[DFT-PBEsol] C3Si2Ti [P3m1, #156], biaxial ε∥ = +0.75%, (0001) plane (remark: without LO-TO splitting): highest-frequency Γ mode without LO–TO splitting = 810 cm⁻¹
[r²SCAN+rVV10+SOC] AgAu2Sn [P-6m2, #187]: near-Fermi-level density of states (DOS, window half-width ≈ 0.2 eV) = 0.464 states/eV per atom, ⟨vF⟩ = 7.918 10⁵ m/s
[PBEsol] SiC: 4H-SiC with 1 Al and 3 C added, and 3 Si removed, structure dd85b5: E − E_initial = -13.09 eV
[HSE06@PBE] zinc-blende boron phosphide [F-43m, #216], +2% axial strain along [111] at fixed cross-section: calculated energy band gap = 1.92 eV [experiment: unstrained BP (zinc blende, F-43m): band gap 2.02 eV (single crystal, 298 K, indirect, photo-emf at Au contact)]